| Compound | Space group | Method | Real part of the dielectric constant at a wavelength of 633 nm | Im(ε) at 633 nm |
|---|---|---|---|---|
| FeGaAl | I4mm | DFT-r2SCAN | 15 | 22 |
| AcPaNi2Si2 | P-3m1, no. 164 | DFT-r2SCAN | 1.2 | 22 |